rhombohedral magnesium mercury zinc telluride MgHg2Zn2Te5 (space group R3m), (11-20) facet, 8.9 Å slab by AM05 (remark: doubtful: it includes the strain energy of another functional's geometry) -> surface formation energy 0.2 J/m²
MgAlBO4 (space group Pnma), at 600 K by r2SCAN meta-GGA -> ω at 50% κph accumulation 135 cm⁻¹, ω at 90% κph accumulation 340 cm⁻¹
monoclinic Ba2Ag(PO4)2 (space group C2/m) by r2SCAN meta-GGA -> distance to the convex hull 0.0 meV/atom, cohesive energy 5.39 eV atom⁻¹, density ρ 4.38 g/cm³
monoclinic Tb(IO3)3 (space group P21/c) by r2SCAN meta-GGA -> CBM effective mass 2.30 m_0